First-principles data

compound; symmetry; method; theoretical onset above band gap [eV]; onset of direct absorption at 10 per μm [eV]; direct absorption at 589 nm [per μm]; efficiency of an ideal solar cell 0.5 μm thick by direct absorption [%]
V3Fe2ZnO11; P-1; r²SCAN+U shifted to the HSE06 gap; 0.03; 3.30; 0.45; 26.1